crystal; space group; system; method; remark; result
V₂Sc₃Si₃; P6₃/mcm, no. 193; -; r²SCAN; -; "3d orbital population per Sc atom (occupied states) 2.0; EF-referenced center of mass of the occupied Sc 3d partial DOS -1.48 eV; 3d orbital population per V atom (occupied states) 3.9; EF-referenced center of mass of the occupied V 3d partial DOS -1.55 eV; 3p orbital population per Si atom (occupied states) 3.2; EF-referenced center of mass of the occupied Si 3p partial DOS -2.72 eV"
NbKS₆; Cc, no. 9; -; r²SCAN; -; E(VB) − E(VB−1) 0.04 eV
NaN₃ (011̄2) [R3̄m] grown on HfO₂ (001) [P4₂/nmc]; -; -; r2SCAN+rVV10; -; "work of separation W_sep 0.76 J/m²; shortest nearest-neighbor distance across the interface 2.26 Å; interface dipole potential -2.08 eV"
InHfRh₂; I4/mmm, no. 139; -; r²SCAN; -; "ε′(633 nm) 6.0; absorptive part ε2 of the complex permittivity for 633 nm light 19"
Sn3SeS5; R3; -2.25% uniaxial strain along [11-20], other dimensions held; rVV10; without LO-TO splitting; highest-frequency Γ mode without LO–TO splitting 311 cm⁻¹
KO; P6₃/mmc, no. 194; -; DFT-LDA; -; "lowest optical-branch frequency at the BZ center (negative for an imaginary mode) 78.23 cm⁻¹; mean electronic dielectric constant ε∞ 2.772; long-wavelength index of refraction (isotropic average) 1.665; birefringence n∥ − n⊥ relative to the optic axis 0.059"
TlNa₃Cs₂O₄(0 0 1); P2₁/c, no. 14; Na termination above Na and O, from the bulk band edges; HSE; -; surface IP 4.0 eV
PbSr₂Cs₃Br₉; P3̄m1, no. 164; -; r2SCAN+rVV10; -; centre of gravity of the occupied Br 4p states with respect to the top of the valence band -1.27 eV
Os(0001) on In2O3(01−12) (corundum structure); -; -; r2SCAN+rVV10; this method failed a lab check: a work of adhesion's change between two substrates; "work of separation W_sep 2.29 J/m²; work of adhesion (limited to the metal's work of cohesion) 2.29 J/m²; contact angle θ 112 °"
TiCs₃F₈; Cmcm, no. 63; -; r²SCAN; -; "principal EFG component Vzz at the Ti site 0.82 ×10²¹ V/m²; Ti quadrupolar asymmetry parameter ηQ 0.09; Ti quadrupolar coupling constant CQ (absolute value) 4.91 MHz; highest zero-field quadrupole resonance frequency of the Ti nuclei 1.05 MHz"
ZrGeSb; P4/nmm, no. 129; -; r²SCAN; -; ρ(300 K) 23 uOhm cm
ZnAu₆Cu₂; C2/m, no. 12; -; r²SCAN; -; N(EF) 0.24 per eV per atom